Crystal, Symmetry, Theory, Remark, Result
FeCoPdCu intermetallic, No. 47, DFT-PBEsol, another spin order may be lower, total magnetic moment 4.98 μB per formula unit
ZrTiIr intermetallic, No. 129, DFT (r2SCAN), -, total magnetic moment 0.00 μB per formula unit
K2Ge2Si2O7, P-3m1, DFT (r2SCAN), -, total spin moment per formula unit 0.00 μB
Ti2Ni3Si (titanium nickel silicide), No. 194, DFT (r2SCAN), -, total magnetic moment per formula unit 1.63 Bohr magnetons
TlZnCoF6 (thallium zinc cobalt fluoride), No. 163, DFT (r2SCAN), -, net magnetic moment 0.03 μB per formula unit
U3Cu4Ge4, Immm, DFT (r2SCAN), -, magnetic moment per formula unit 0.00 μB
Rb2RuI6, Fm-3m, MS2, another spin order may be lower, net moment per formula unit 2.00 μB
CuNiF5 (copper nickel fluoride), No. 2, r²SCAN+U, -, total magnetic moment per formula unit 0.00 Bohr magnetons
RaSr2TeO6, No. 146, DFT-PBEsol, -, total magnetic moment 0.00 μB/formula unit
Cu7O3 (copper oxide), No. 123, DFT (r2SCAN), -, net magnetic moment 0.00 μB/formula unit
HgAsO3, No. 162, r²SCANh, -, total spin moment 0.00 μB per formula unit
LiF (lithium fluoride), No. 194, DFT (r2SCAN), -, net magnetic moment 0.00 μB/formula unit
Si3As2S3, No. 225, r²SCAN+rVV10, -, total spin moment 0.00 μB/formula unit
ScNbZn4 intermetallic, No. 216, DFT (r2SCAN), -, magnetic moment 2.7 μB/formula unit
cubic Rb2MnF6, -, rVV10+U, -, total magnetic moment per formula unit 3.00 μB
Cd2Sb4SiBr8, No. 156, r²SCAN+rVV10, -, total spin moment 0.00 μB/formula unit
CoAl2, P-3m1, DFT-PBEsol, -, total spin moment per formula unit 0.38 μB
ScZrAs2 (scandium zirconium arsenide), No. 166, DFT (r2SCAN), -, magnetic moment 0.00 μB/formula unit
TaFe4Ni, F-43m, DFT (r2SCAN), -, M_tot 9.04 μB per formula unit
SrSnO (strontium tin oxide), No. 129, DFT (r2SCAN), the magnetic order is undecided, net magnetic moment 0.22 μB per formula unit
CsEuS2 (cesium europium sulfide), No. 194, hybrid DFT (HSE06), -, magnetic moment 6.0 μB/formula unit
AcMgAgP2 (actinium magnesium silver phosphide), No. 156, DFT (r2SCAN), -, total spin moment 0.00 μB/formula unit
Mn2CrGeN, No. 140, DFT-PBEsol, doubtful; other calculations of this phase find no net moment, total magnetic moment per formula unit 0.96 Bohr magnetons
CaAl2TiN4 (calcium aluminum titanium nitride), No. 7, hybrid DFT (HSE06), -, total magnetic moment per formula unit 0.00 Bohr magnetons
Nb3VAu3 intermetallic, No. 187, DFT-PBEsol, not the ground state, magnetic moment per formula unit 1.21 μB
Cs2PbSnI6, Fm-3m, hybrid DFT (HSE06), -, magnetic moment 0.00 μB per formula unit
Co4Rh, I4/m, optB88-vdW, -, magnetic moment 7.57 μB/formula unit
MnZrO3 (manganese zirconium oxide), No. 161, r²SCAN+U, -, net moment per formula unit 0.00 μB
Cr2NiPd9 intermetallic, No. 123, DFT (r2SCAN), -, total spin moment per formula unit 0.00 μB
Ba2MgH6 (barium magnesium hydride), No. 164, hybrid DFT (HSE06), -, magnetic moment per formula unit 0.00 μB
Fe3Pt4Ni2 intermetallic, No. 12, r²SCAN+rVV10, -, total spin moment per formula unit 12.61 μB
Y3Cu4 intermetallic, No. 148, DFT (r2SCAN), -, total magnetic moment 0.00 μB/formula unit